DFT results

6H-ZnS, Ta substitutional on Zn (site 3 of 3), 1 of 18 replaced
functional: rSCAN
remark: doubtful: the moment doesn't fit the electron count, so bands are partly filled on this k-mesh
net μ_spin per cell: 1.5 μ_B
largest local spin magnetic moment μ_spin: 0.916 μ_B

TaO2(CO2)2 (C2/m)
functional: r2SCAN+rVV10
highest magnetic moment on any atom: 0.42 μ_B
magnetization: 0.10 T
modulus of the electron spin polarization P(EF): 100 %

trigonal SnF₂ (P3̄m1, trigonal)
functional: r2SCAN+rVV10
Sn 5s PDOS per atom integrated over occupied states: 1.7
centre of gravity of the occupied Sn 5s states with respect to the top of the valence band: -3.45 eV
Sn 5p PDOS per atom integrated over occupied states: 0.8
centre of gravity of the occupied Sn 5p states with respect to the top of the valence band: -3.89 eV
F 2p PDOS per atom integrated over occupied states: 5.6
centre of gravity of the occupied F 2p states with respect to the top of the valence band: -4.13 eV

rhombohedral TiZrPb₂O₆ (R3m, rhombohedral), Ru interstitial
functional: DFT-HSE06
remark: further charges may be stable
trap level Et − Ev (4+/2+): 1.34 eV
trap depth Ec − Et (4+/2+): 2.57 eV
trap level Et − Ev (2+/1+): 2.24 eV
trap depth Ec − Et (2+/1+): 1.66 eV
trap level Et − Ev (1+/0): 2.65 eV
trap depth Ec − Et (1+/0): 1.25 eV

tetragonal Zn₅Cu₂Ir (I4/mmm, tetragonal)
functional: DFT-r2SCAN
R(450 nm): 46 %
R(550 nm): 58 %
R(633 nm): 68 %
R(650 nm): 69 %

Na2PtBr6 (R-3)
functional: r2SCAN+rVV10
mean Na Bader volume: 9.9 Å³
mean Pt Bader volume: 16.2 Å³
mean Br Bader volume: 35.2 Å³

triclinic LiCsTeBrCl₅ (P1, triclinic)
functional: DFT-r2SCAN
remark: doubtful
hole effective mass (harmonic mean over directions): 8.496 m0

EuGe2-type BaSi₂
functional: vdW-DF-cx
net magnetization: 0.00 Bohr magnetons per atom

Ruddlesden–Popper V₂Sr₃O₇ (I4/mmm, tetragonal)
functional: Meep, on r2SCAN+U with the gap of HSE06
wire-grid polarization extinction ratio (PER) at 248 nm: 26.8 dB
transmittance of the wire-grid polarizer at 248 nm: 47 %

Li5HCl4 (I4/mmm), +2% uniaxial strain along [110], other dimensions held
functional: DFT-PBEsol
elastic strain energy: 0.888 meV per atom
tension-positive uniaxial stress: 1.146 GPa

tetragonal Sn₃CuPt₄Ba₂ (P4̄m2, tetragonal)
functional: DFT-r2SCAN
DOS at EF with SOC: 0.52 per eV per atom

AlN, B–Li complex (B_Al–Li_Al)
functional: PBE0
remark: the host may rearrange around B_Al–Li_Al(+2)
binding energy for B_Al¹⁺ + Li_Al¹⁺ ⇌ (B_Al-Li_Al)²⁺ (energy released on pairing): 0.51 eV

orthorhombic CuIrRhTi (Pmmm, orthorhombic)
functional: DFT-r2SCAN
mean atoms-in-molecules (AIM) charge on Ti: 1.57 e
mean atoms-in-molecules (AIM) charge on Rh: -0.61 e
mean atoms-in-molecules (AIM) charge on Ir: -0.99 e
mean atoms-in-molecules (AIM) charge on Cu: 0.03 e

monoclinic C₁₂H₈O₂ (P2₁/c, monoclinic)
functional: r2SCAN+rVV10
stiffness coefficient c46: 1.9 GPa

orthorhombic Zn₈CuPt₄ (Pmm2, orthorhombic)
functional: DFT-r2SCAN
Pt 5d partial density of states at the Fermi level per eV per Pt atom: 0.17
Cu 3d partial density of states at the Fermi level per eV per Cu atom: 0.069
Zn 3d partial density of states at the Fermi level per eV per Zn atom: 0.006

SrSi2O5 (Cmce), at 600 K
functional: DFT-r2SCAN
intragrain lattice thermal conductivity along a for a grain size of 100 nm: 4.2 W m⁻¹ K⁻¹
grain-interior phonon thermal conductivity parallel to b at 100 nm grain size: 3.1 W m⁻¹ K⁻¹
lattice thermal conductivity along the c axis within a single 100 nm grain: 1.6 W m⁻¹ K⁻¹

cubic Ti₃Cr₂Ca₃O₁₂ (Ia3̄d, cubic)
functional: r2SCAN+U
effective mass of electrons: 5.50 m0

trigonal ordered Si₀.₅Ge₀.₅ (P3m1, trigonal)
functional: DFT-PBEsol
lowest zone-center optical phonon frequency (negative if imaginary): 56.84 cm^-1

tetragonal AlPO₄ (I4̄, tetragonal)
functional: r2SCAN+rVV10
crystallographic density Dx: 1.81 g/cm3
decomposition energy (negative if stable): 46 meV per atom
E_coh: 5.96 eV per atom
measured: AlPO4 (trigonal, P3121): density 2.566 g/cm³ (293 K)

trigonal Pr₂GeI₂ (P3̄m1, trigonal)
functional: r2SCAN+rVV10
effective mass of electrons: 0.29 m0

hexagonal Fe₂Ba₃TeO₉ (P6₃mc, hexagonal)
functional: r2SCAN+U
dE_g/dP: 17.2 meV/GPa
calculated band gap volume deformation potential: -2.11 eV
calculated direct-gap volume deformation potential aV: -2.11 eV
d ln μ/d ln V of the magnetic moment μ: 0.02
K: 122 GPa

tetragonal Zn₂OSe (I4̄2d, tetragonal)
functional: derived from AMSET without the carriers' screening of phonons (r2SCAN's bands fitted to HSE06's, with spin-orbit coupling), and from the phonons' Boltzmann equation (r2SCAN)
maximum p-type thermoelectric figure of merit at 900 K (κL scaled from 300 K): 0.191

Al2SiTe (I-42d)
functional: HSEsol
average volume per atom: 25.9 Å³ per atom

orthorhombic Na₅PS₄Cl₂ (Amm2, orthorhombic)
functional: r2SCAN shifted to the HSE06 gap
refractive index in the long-wavelength limit: 1.80
ε_inf: 3.23
589 nm refractive index: 1.84
zero-frequency electronic birefringence Δn(0): 0.023
birefringence Δn at 589 nm: 0.027
Abbe no.: 26

monoclinic In₆S₇(001) on tetragonal BaTiO₃(210)
functional: r2SCAN+rVV10
smallest cross-interface atomic separation: 2.02 Å

orthorhombic AlAgS₂ (Pna2₁, orthorhombic), (100)-oriented surface, 9.9 Å slab
functional: optB88-vdW
remark: doubtful: it includes the strain energy of another functional's geometry
surface energy: 0.64 J m⁻²

rhombohedral AlAu₆Mg₈ (R3̄, rhombohedral)
functional: DFT-r2SCAN
stiffness coefficient c15: 4.2 GPa

monoclinic BiZnSr₂N (P2₁/m, monoclinic)
functional: DFT-HSE06
ε_inf: 8.95
refractive index n: 2.99
birefringence δ: 0.780
reflectance in the transparent region below the gap: 0.249
electronic polarisability: 22.1 Å³ per formula unit

monoclinic C₃H₅N₇O₅ (P2₁, monoclinic)
functional: r2SCAN+SOC
valence-band spin splitting: 0.00 meV
conduction-electron spin splitting: 0.00 meV

monoclinic FeEu₂SbO₆ (C2/m, monoclinic)
functional: r2SCAN+U
density of states at the Fermi level: 0.97 per eV per atom

monoclinic FrAgN₂O₆ (C2/m, monoclinic)
functional: r2SCAN shifted to the HSE06 gap
refractive index in the long-wavelength limit: 1.68
ε_inf: 2.81
589 nm refractive index: 1.70
zero-frequency electronic birefringence Δn(0): 0.137
birefringence Δn at 589 nm: 0.149
Abbe no.: 38

monoclinic AuSbOS (P2₁, monoclinic), neutral S monovacancy (3-fold site), 32 atoms/cell
functional: DFT-HSE06
average outward relaxation of the first-neighbor shell around the defect: -0.417 Å
maximum atomic displacement in the host lattice: 1.454 Å